Computed values

According to r2SCAN, Na2P2S6 [P21/m] has a vibrational entropy (50 K) of 45 J/(mol K), a vibrational entropy (100 K) of 114 J/(mol K), a vibrational entropy (200 K) of 225 J/(mol K), a vibrational entropy (298 K) of 306 J/(mol K), a vibrational entropy (600 K) of 466 J/(mol K) and a vibrational entropy (1000 K) of 590 J/(mol K).

At the r2SCAN+U level, monoclinic perovskite BiMnO3 [C2/c] shows a vibrational entropy (50 K) of 12.0 J/(mol K), a vibrational entropy (100 K) of 35.0 J/(mol K), a vibrational entropy (200 K) of 80.0 J/(mol K), a vibrational entropy (298 K) of 117.5 J/(mol K), a vibrational entropy (600 K) of 195.5 J/(mol K) and a vibrational entropy (1000 K) of 257.0 J/(mol K).

At the r2SCAN level, Zr2CN [P4/mmm] shows a vibrational entropy (50 K) of 2.4 J/(mol K), a vibrational entropy (100 K) of 14.0 J/(mol K), a vibrational entropy (200 K) of 44.4 J/(mol K), a vibrational entropy (298 K) of 72.0 J/(mol K), a vibrational entropy (600 K) of 132.4 J/(mol K) and a vibrational entropy (1000 K) of 180.8 J/(mol K).

At the r2SCAN+rVV10 level, C4H6CuO6 [P21/c] shows a vibrational entropy (50 K) of 19 J/(mol K), a vibrational entropy (100 K) of 61 J/(mol K), a vibrational entropy (200 K) of 138 J/(mol K), a vibrational entropy (298 K) of 202 J/(mol K), a vibrational entropy (600 K) of 364 J/(mol K) and a vibrational entropy (1000 K) of 524 J/(mol K).

According to r2SCAN+rVV10, Y2Ti2O5Te2 [I4/mmm] has a vibrational entropy (50 K) of 25 J/(mol K), a vibrational entropy (100 K) of 82 J/(mol K), a vibrational entropy (200 K) of 191 J/(mol K), a vibrational entropy (298 K) of 276 J/(mol K), a vibrational entropy (600 K) of 450 J/(mol K) and a vibrational entropy (1000 K) of 585 J/(mol K).

According to r2SCAN+rVV10, Ba3OSe2 [C2/c] has a vibrational entropy (50 K) of 51.0 J/(mol K), a vibrational entropy (100 K) of 117.0 J/(mol K), a vibrational entropy (200 K) of 204.0 J/(mol K), a vibrational entropy (298 K) of 260.4 J/(mol K), a vibrational entropy (600 K) of 362.4 J/(mol K) and a vibrational entropy (1000 K) of 438.0 J/(mol K).

At the r2SCAN+U level, monoclinic FeAsO4 [P21/c] shows a vibrational entropy (50 K) of 7.2 J/(mol K), a vibrational entropy (100 K) of 27.6 J/(mol K), a vibrational entropy (200 K) of 72.6 J/(mol K), a vibrational entropy (298 K) of 111.6 J/(mol K), a vibrational entropy (600 K) of 197.4 J/(mol K) and a vibrational entropy (1000 K) of 268.8 J/(mol K). As measured, FeAsO4 (phase not stated) has a standard entropy of 161.54 J/(mol K) (298 K).

At the r2SCAN+rVV10 level, antifluorite K2S shows a vibrational entropy (50 K) of 14.1 J/(mol K), a vibrational entropy (100 K) of 44.1 J/(mol K), a vibrational entropy (200 K) of 87.9 J/(mol K), a vibrational entropy (298 K) of 116.4 J/(mol K), a vibrational entropy (600 K) of 167.7 J/(mol K) and a vibrational entropy (1000 K) of 205.5 J/(mol K).